- Ga4Ti8C3N [P-3m1]: r2SCAN calculated band gap Eg 0.00 eV
- Ti2Ge [I4/mcm]: PBEsol+DMFT maximum long-time d-shell magnetic moment in the paramagnetic phase 0.081 μ_B, maximum short-time (τ = 0) d-shell moment 1.649 μ_B, m*/m_band 1.183
- digallium pentatelluride [Cc]: r2SCAN+rVV10 elastic tensor component C11 68.8 GPa, elastic tensor component C12 16.2 GPa, elastic tensor component C13 10.2 GPa, elastic tensor component C22 32.4 GPa, elastic tensor component C23 8.5 GPa, elastic tensor component C33 28.4 GPa
- SrK2Br2Cl2 [C2/m]: r2SCAN+rVV10 electron density-of-states effective mass 0.40 m₀, effective density of states in the conduction band at 300 K 6.2e+18 per cm³, energy separation between the two lowest conduction bands 0.63 eV, mh* 2.7 m₀, hole DOS mass mdh 4.8 m₀, effective density of states at the valence band edge at 300 K 2.6e+20 per cm³
- HfAgBaNaS4 [I-4]: HSE06 cell length a 7.085 Å, c-axis lattice parameter 8.287 Å, mass density 4.590 g cm⁻³, average distance from each atom to its closest neighbor 2.573 Å
- ZnFe3C [R-3m]: r2SCAN magnetic moment 0.00 μB per atom
- GaMoTi6 [P-6m2]: r2SCAN 4p orbital population per Ga atom (occupied states) 2.7, band center ε_4p − EF of occupied Ga states -2.71 eV
- AlIn2P3 [I-4m2], at T = 300 K: r2SCAN 100 × F_cubic/F_harmonic at classical thermal displacements 16, 4ph percentage of the scattering rate of heat-carrying modes 11, coherences' conductivity κC as a percentage of total lattice thermal conductivity 0.00